Calculated properties

## monoclinic RuSn₂Sr₄O₁₀ (space group P2₁/c, monoclinic)
r2SCAN meta-GGA results
volume of the conventional unit cell: 461.0 Å³
number of atoms in the cell: 34